According to DFT (r2SCAN), monoclinic F5LiSe (Cc) has a computed band gap of 6.01 eV. At the r2SCANh level, Zn16ReP7N24 (Cm) shows a computed band gap of 1.78 eV. At the an optimally tuned hybrid level, orthorhombic BO6Sc3 (Cmc2_1) shows a computed band gap of 6.58 eV. As measured, TaN (ε, hexagonal B35) has a band gap of 0 eV (a metal, no gap). At the DFT (PBEsol) level, cubic tantalum nitride (Pm-3m) shows a computed band gap of 0.00 eV. Experimentally, Ga0.75In0.25Sb (alloy, F-43m) has a band gap of 0.5 eV (polycrystal, 300 K, electrical and optical). According to TASK, InGa3Sb4 (R3m) has a computed band gap of 0.28 eV. According to GW (G₀W₀@r2SCAN), triclinic HgMg3S6Zn2 (P1) (Cm ordering, 40% unlike pairs) has a computed band gap of 3.23 eV. At the hybrid DFT (HSE06) level, BaZnO2 (P3121) shows a computed band gap of 3.94 eV. According to hybrid DFT (HSE06), NiAs-type cobalt monoantimonide (P6_3/mmc) has a computed band gap of 0.00 eV. At the hybrid DFT (HSE06) level, monoclinic C8H10K4O13 (C2) shows a computed band gap of 6.32 eV. At the hybrid DFT (HSE06) level, tetragonal ordered Ge0.75Si0.25 (P-4m2) shows a computed band gap of 0.91 eV. At the hybrid DFT (HSE06) level, rhombohedral NaO4ScZn2 (R-3m) shows a computed band gap of 3.79 eV. At the hybrid DFT (HSE06) level, tetragonal AgAu2In (I4/mmm) shows a computed band gap of 0.00 eV. According to hybrid DFT (HSE06), monoclinic Cs2O2S2W (C2/c) ((001) plane strained biaxially by -2.25%, remaining dimensions unchanged) has a computed band gap of 3.66 eV. According to hybrid DFT (HSE06), SrCuHgF6 (C2) has a computed band gap of 4.25 eV. According to hybrid DFT (HSE06), perovskite KCoF3 (Pm-3m) has a computed band gap of 5.07 eV. According to hybrid DFT (HSE06), orthorhombic Cu2Fr2Te4V (C222) has a computed band gap of 0.00 eV. At the hybrid DFT (HSE06) level, orthorhombic Ba3CuFe2O8 (Pmmm) (using the Sr3Fe2CuO8 cell parameters) shows a computed band gap of 0.00 eV. At the hybrid DFT (HSE06) level, tetragonal AsBaGeRh2 (I4mm) ((001) plane strained biaxially by +3%, remaining dimensions unchanged) shows a computed band gap of 0.00 eV. At the DFT (r2SCAN) level, hexagonal Mn4N3Zn (P6_3/mmc) shows a computed band gap of 0.00 eV. At the hybrid DFT (HSE06) level, C6H10Cl2N2 (P-1) shows a computed band gap of 4.09 eV. At the hybrid DFT (HSE06) level, monoclinic Li2SbSe3 (C2/m) shows a computed band gap of 0.00 eV. At the hybrid DFT (HSE06) level, BaGa4O7 (Pmn21) (+1% biaxial strain in the (001) plane, other dimensions held) shows a computed band gap of 4.63 eV. According to DFT (PBEsol), trigonal Ta5W (P-3m1) (P = 8 GPa) has a computed band gap of 0.00 eV. According to hybrid DFT (HSE06), tetragonal Br2Cl5Cs3Sr2 (I4/mmm) has a computed band gap of 5.84 eV. As measured, Mn3Ge (phase not stated) has a band gap of 0 eV (a metal, no gap). At the HSEsol level, L12 Mn3Ge (Pm-3m) shows a computed band gap of 0.00 eV. At the r2SCAN+rVV10 level, tetragonal Ga4MnSe8Zn (P-4) shows a computed band gap of 1.95 eV. According to DFT (r2SCAN), Sc3Co6P5 (Pmmn) has a computed band gap of 0.00 eV. According to DD-RSH-CAM, Ag3NbSeTe3 (Ima2) (Cm order with 42% unlike pairs) has a computed band gap of 2.11 eV. According to hybrid DFT (HSE06), rhombohedral Ag3K2P2Rb (R-3m) has a computed band gap of 1.70 eV. At the hybrid DFT (HSE06) level, orthorhombic CaPb2S5Sn2 (Imm2) shows a computed band gap of 0.73 eV. According to hybrid DFT (HSE06), C8H8BrNO4S (P-1) has a computed band gap of 4.68 eV. At the DFT-LDA level, Cs2Na2Mg4As3P (I4mm) (at 2 GPa) shows a computed band gap of 0.76 eV.